Calculated properties

When hexagonal LaBr2F (P63/mmc) is calculated with diffusion Monte Carlo on cohesion (with LDA's fixed nodes, against r2SCAN+rVV10), the DMC correction to the cohesive energy is -0.16 eV per atom. We ran diffusion Monte Carlo on cohesion (with LDA's fixed nodes, against r2SCAN) on rock-salt MgSe (Fm-3m) and found that its DMC correction to the cohesive energy is -0.05 eV per atom.